NaLi2H3I2ClBr3 in P1; GGA-PBEsol; mean distance from Na to its 4 nearest neighbours: 2.919 Å